| formula | symmetry | method | volume [Å³ per atom] |
|---|---|---|---|
| SrCa5 | Cm | DFT (r2SCAN) | 45 |
| Nb2Sm2O7 | Fd-3m | DFT (r2SCAN) | 13 |
| Au4La3Si4 | Immm | DFT (r2SCAN) | 22 |
| Ga3Pt6CoLi2 | I4/mmm | DFT (r2SCAN) | 14 |